{"formula": "ZrNbTe4", "sg": "C2/m", "case": "neutral niobium vacancy defect (Vac_Nb), 36-atom cell, μi = μi(pure element)", "xc": "OFR2", "remark": "doubtful: it includes the strain energy of another functional's geometry", "E_f [eV]": 2.65}